First-principles data

crystal  space group  functional  remark  result
Cd2Mn2SeTe3  No. 156  PET-OMat-S (machine-learned potential)  -  cell volume V 204.4 Å³; number of formula units Z 1
Mg2RhV3O8 (magnesium rhodium vanadium oxide)  No. 166  DFT (r2SCAN)  -  cell volume V (hexagonal axes, Z = 3) 450.7 Å³
CsAsCl6  No. 166  hybrid DFT (HSE06)  -  cell volume V (hexagonal axes, 24 atoms) 778.8 Å³; volume per atom 32.45 Å³
rock-salt stannous selenide  No. 225  PET-OMat-S (machine-learned potential)  -  cell volume V (8 atoms) 222.2 Å³; volume per atom 27.77 Å³
Gd4BiSbN4  No. 123  MACE-MPA-0 (machine-learned potential)  doubtful: it relaxed to a cell whose proportions differ from the given one's by over 8%  cell volume V 213.8 Å³; number of formula units Z 1
Li4Zn2GaSbS8  No. 5  r2SCAN+rVV10  -  cell volume V (32 atoms) 654.7 Å³
C6H6INO  No. 4  PET-OMAD-S+D3(BJ) (machine-learned potential)  -  cell volume V (30 atoms) 318.3 Å³; volume per atom 10.61 Å³
Sn2SeTe  Pmm2  DFT (r2SCAN)  -  cell volume V 122.3 Å³; number of atoms in the cell 4
CsAgFCl  No. 123  DFT-PBEsol  -  cell volume V 115.5 Å³; number of atoms in the cell 4; volume per atom 28.87 Å³
LaRu2AsSi  No. 107  r2SCAN+rVV10  -  cell volume V 180.3 Å³; number of formula units Z 2; volume per atom 18.03 Å³
Sr3BiO5 (strontium bismuth oxide)  No. 11  DFT (r2SCAN)  -  cell volume V 619.9 Å³; number of formula units Z 4
YMn3Ga9  C2/m  DFT-PBEsol  -  cell volume V 390.9 Å³; number of atoms in the cell 26
YCdGe (yttrium cadmium germanide)  No. 139  DFT (r2SCAN)  -  cell volume V 268.2 Å³; number of formula units Z 4
PbFCl-type CaFCl  -  DFT-PBEsol  -  cell volume V 100.2 Å³; number of formula units Z 2
cubic Laves phase TaBe2  -  PET-MAD-S 1.6 (machine-learned potential)  -  cell volume V 273.7 Å³; number of atoms in the cell 24
Mo3Se3STe2  No. 8  rVV10  -  cell volume V 406.1 Å³; number of atoms in the cell 18; volume per atom 22.56 Å³
Th2RhCu2  Cmcm  DFT-PBEsol  -  cell volume V (20 atoms) 409.0 Å³
BaSrSbCl  No. 160  hybrid DFT (HSE06)  -  cell volume V (hexagonal axes, 12 atoms) 456.1 Å³
Li3MnRhO6  C2  r2SCAN+U  -  cell volume V 208.6 Å³; number of atoms in the cell 22; volume per atom 9.480 Å³
HgMg2SSe2  No. 44  MACE-MPA-0 (machine-learned potential)  -  cell volume V 325.8 Å³; number of atoms in the cell 12
Ir6Al5Si (iridium aluminum silicide)  No. 65  DFT-PBEsol  -  cell volume V 320.0 Å³; number of formula units Z 2
ordered Mg0.75Zn0.25Se  No. 166  PET-MAD-S 1.6 (machine-learned potential)  -  cell volume V (hexagonal axes) 483.1 Å³; number of atoms in the cell 24
orthorhombic CuGeO3  Pmma  r2SCAN+D3  -  cell volume V 117.8 Å³; number of formula units Z 2; volume per atom 11.78 Å³
RbAu3S2 (rubidium gold sulfide)  No. 164  r2SCAN+rVV10  -  cell volume V (Z = 1) 158.2 Å³